Computed values

Calculations on SrCuPu2N4 in Cmcm, no. 63 with HSE yield a theoretical energy gap for one spin direction of 2.76 eV.

Calculations on Eu2CrH6 in Fm-3m, no. 225 with HSE yield a theoretical energy gap for one spin direction of 4.47 eV.

With HSE, we obtain for NaNi(CO3)2 in R-3, no. 148 a theoretical energy gap for one spin direction of 5.47 eV.

With HSE, we obtain for Ag3PdCl8 in R-3m a theoretical energy gap for one spin direction of 1.09 eV.

Calculations on Ba4LuPt3O12 in C2/m with HSE yield a theoretical energy gap for one spin direction of 3.87 eV.